When tetragonal MnSiP2 (space group No. 122) is calculated with r2SCAN+rVV10, the maximum altermagnetic spin splitting is 0.27 eV, the mean altermagnetic spin-splitting energy ⟨ΔE⟩ is 0.042 eV and the energy by which the lowest altermagnetic ordering is favored over its best non-AM competitor is 82.2 meV per magnetic atom.
We ran r2SCAN+U on orthorhombic SrV2O5 (space group No. 59) and found that its total magnetic moment per atom is 0.00 μB per atom.
We ran PBE+D3(BJ) on an ultrathin sheet of rhombohedral BiSbSeTe2 (space group No. 160) (2L) and found that its cleavage energy is 0.45 J m-2.
We ran RPBE on tetragonal ZnAl(103) (space group No. 123) and found that its RPBE-calculated chlorine adsorption energy ΔE_Cl* is -1.12 eV, its adsorption energy of OH calculated with the RPBE functional is -0.78 eV and its RPBE-calculated ΔE_ads(Cl) − ΔE_ads(OH) is -0.34 eV.
We ran r²SCAN on trigonal LaCuZnP2 (space group No. 156) (remark: without LO-TO splitting) and found that its highest-frequency Γ mode without LO–TO splitting is 331 cm-1.
When Ti (space group P6/mmm) (-1% uniaxial strain along [1-100]) is calculated with PBEsol, the strain averaged over the two transverse directions is 0.266 %.
When trigonal ScInTe2 (space group No. 164) is calculated with r2SCAN+rVV10, the K0 is 36 GPa.
When rhombohedral RbVF6 (space group No. 166) is calculated with r2SCAN+rVV10, the crystal density is 3.49 g/cc, the energy above the convex hull of competing phases is 5 meV per atom and the atomisation energy per atom is 4.51 eV per atom.